[r²SCAN+rVV10] Cu(111)/RuAl2(111) junction: minimum interfacial distance = 2.29 Å, interfacial dipole = 0.55 eV
[r²SCAN+rVV10] In(101)/ThO2(111) junction: minimum interfacial distance = 2.27 Å, interfacial dipole = 0.653 eV